First-principles data

La2Au [Cmc2_1, no. 36] was studied in r2SCAN meta-GGA, where its theoretical band gap with spin-orbit coupling equals 0.00 eV.
A Se_i center in Mg6Se5S [C2/m, no. 12] (at the allowed chemical potentials that minimize its formation energy) was studied in r²SCAN with HSE06 band edges (remark: further charges may be stable), where its formation energy with Fermi level at valence band top (charge -1) equals 5.85 eV.
ZrTiSSe3 [Pm, no. 6] was studied in rev-vdW-DF2, where its density of states within about 0.2 eV of the Fermi level equals 0.178 states/eV per atom.
Within r²SCAN + SOC, holes in BaSr3Ca2Mo2O12 [R3m, no. 160] is found to have a Seebeck coefficient at 600 K (doping 1e+18 per cm³) of 808 μV/K, a Seebeck coefficient at 600 K (doping 1e+19 per cm³) of 610 μV/K, a Seebeck coefficient at 600 K (doping 1e+20 per cm³) of 411 μV/K and a Seebeck coefficient at 600 K (doping 1e+21 per cm³) of 214 μV/K.
Within r2SCAN meta-GGA, BaMgGaAl2 [Imm2, no. 44] is found to have a volume of 24.5 Å³ per atom.
CoRuAg14 [Cmmm] was studied in HSE12s, where its theoretical band gap equals 0.00 eV.
As measured, unstrained Mn3Ge (D0_22, I4/mmm) has a saturation moment per atom of 0.23 μB (298 K, composition Mn3.4Ge). Mn3Ge [I4/mmm, no. 139] (ε_biax = -1% in the (100) plane) was studied in EV93 (remark: not the ground state), where its net magnetic moment equals 1.23 μB per atom.
Within r²SCAN+rVV10 and r²SCAN, Ba2SiTe4 [P2_1/m, no. 11] is found to have a strongest infrared line of 355 cm-1, a strongest infrared line's intensity of 351 km/mol, a total infrared intensity of 1220 km/mol and a highest polar longitudinal frequency of 370 cm-1.